[r2SCAN] Mn2Ir (P4/mmm, #123): density = 12.04 g/cc, energy above the convex hull of competing phases = -8 meV/atom, energy of cohesion = 4.92 eV atom⁻¹, total DOS at the Fermi energy = 0.49 per eV per atom
[r2SCAN] Am3CmV4O16 (C222, #21): hull distance = 0.0 meV/atom, energy of cohesion = 6.17 eV atom⁻¹, density = 6.96 g/cc, total magnetic moment = 1 μB per formula unit, spin-orbit-corrected formation energy per atom = -3.068 eV atom⁻¹
[PET-OMat-S+D3(BJ) (machine-learned potential)] HfZrSnSe6 (P312, #149), -0.5% biaxial strain in the (0001) plane: strain energy = 0.473 meV/atom, average of the two in-plane principal stresses (tension taken as positive) = -0.616 GPa
[r2SCAN+rVV10] Pnnm CrB4(101) on R-3m LaCuO2(01-12): shortest nearest-neighbor distance across the interface = 1.47 Å, interface dipole = 2.32 eV
[HSE06] Ca5Sb2Te2 (Cmce, #64): calculated band gap = 1.32 eV
[r2SCAN] ErPtGe (Pnma, #62): 5d orbital population per Er atom (occupied states) = 2.1, barycentre of the filled part of the Er 5d band referenced to the Fermi energy = -3.04 eV, 5d orbital population per Pt atom (occupied states) = 8.9, barycentre of the filled part of the Pt 5d band referenced to the Fermi energy = -3.87 eV, 4s orbital population per Ge atom (occupied states) = 1.4, barycentre of the filled part of the Ge 4s band referenced to the Fermi energy = -9.26 eV
[PBEsol+DMFT] CaRuC (P4/nmm), at 3 GPa: maximum PM-phase persistent d-shell moment = 0.053 Bohr magnetons, max. instantaneous d moment = 1.484 Bohr magnetons, mass enhancement m*/m = 1.049
[r2SCAN] Zr2RhPd (Pmc21): ħω_p = 3.00 eV, v_F,rms = 2.91 ×10⁵ m/s, figure of merit ρ_0λ = 17.4 ×10⁻¹⁶ Ω m², lowest plasma frequency ω_p = 2.76 eV, largest principal value of ω_p = 3.13 eV, ρ_0λ along the best axis = 15.8 ×10⁻¹⁶ Ω m²
[r2SCAN+rVV10 with HSE06 band edges] Fdd2 Sr3P4(110) on Fm-3m LiH(100): VBO (Sr3P4 relative to LiH) = 1.15 eV, CBO (Sr3P4 relative to LiH) = -1.31 eV
[r2SCAN + spin-orbit coupling] HgBr2 (P-3m1), holes: peak τ-scaled power factor σS²/τ at 300 K = 37 ×10¹⁰ W/(m K² s), peak τ-scaled power factor σS²/τ at 600 K = 70 ×10¹⁰ W/(m K² s), peak τ-scaled power factor σS²/τ at 900 K = 85 ×10¹⁰ W/(m K² s)
[r2SCAN with HSE06 band edges] BaCaO2 (Pnma, #62), La on the Ca site, in the growth that favours it most (remark: further charges may be stable): formation energy with the Fermi level at midgap = -1.11 eV
[r2SCAN] YbF2 (P4_2/mnm, #136): volume-normalized absorption cross section of a small nanosphere in water (400–700 nm) = 9.2 μm²/μm³, volume-normalized absorption cross section of a small nanosphere in water (700–1350 nm) = 2.8 μm²/μm³
[r2SCAN] bridgmanite (MgSiO3) (Pnma, #62), at 300 K: percentage ratio of third-order to harmonic forces under classical thermal sampling = 10, percentage of the inverse lifetime of heat-carrying phonons due to four-phonon collisions = 8, percentage contribution of tunneling to thermal conductivity = 5
[r2SCAN] Cu8Au4In (Pmm2, #25): CIE 1976 lightness = 86, CIELAB a* = 0.00, b* coordinate in CIELAB colour space = 6, C* = 6
[r2SCAN] TaW4Mo (P2_1/m, #11): C44 = 139 GPa, C55 = 151 GPa, C66 = 150 GPa, C15 = -0.7 GPa, C25 = 19.0 GPa, C35 = -17.8 GPa
[HSE06] La7YTi8Sb8O48 (P312): V/N = 13.4 Å^3/atom
[PET-MAD-S 1.6+D3(BJ) (machine-learned potential)] Sb2BiPTe2Se4 (Cm, #8): V/N = 28.8 Å^3/atom
[r2SCAN] MgHfCu4 (F-43m) (remark: metallic, and in good metals electrons carry most of the heat): bulk modulus divided by modulus of rigidity = 2.02, P-wave velocity V_P = 4.97 km s⁻¹, transverse speed of sound = 2.71 km s⁻¹, v_m = 3.03 km s⁻¹, θ_Debye = 373 K, κ_ph,min = 0.99 W m⁻¹ K⁻¹
[r2SCAN] Ca2Au2Ga (Immm, #71): first-neighbor distance r(Au–Ga) = 2.68 Å, first-neighbor distance r(Ca–Au) = 3.12 Å
[r2SCAN+rVV10] La3IrS2 (Immm, #71): shear modulus μ = 33.5 GPa, Young's modulus E = 87.8 GPa, Poisson's ratio = 0.31, density = 7.13 g/cc, bulk modulus (K) = 78.0 GPa, universal elastic anisotropy index = 0.16
[r2SCAN+U] RbBaUI6 (P-31c, #163): hull distance = 33 meV/atom, density = 4.16 g/cc
[r2SCAN+rVV10] W2V2STe7 (P3m1, #156), +2% biaxial strain in the (0001) plane, other dimensions held: net magnetic moment μ = 0.17 μB/atom
[r2SCAN] Ti2Ge3Si (Pmma, #51): per-axis rms displacement of Ti atoms from equilibrium at 298 K = 0.065 Å, per-axis rms displacement of Ge atoms from equilibrium at 298 K = 0.072 Å, per-axis rms displacement of Si atoms from equilibrium at 298 K = 0.072 Å
[PBEsol] Mg2ScCu (I4/mmm, #139): V/N = 19.2 Å^3/atom